trigonal Hg3S4Te2Zn3 in P3m1, trigonal was studied in GGA-PBEsol, where its unit cell volume equals 299.9 Å³ and its number of atoms in the cell equals 12.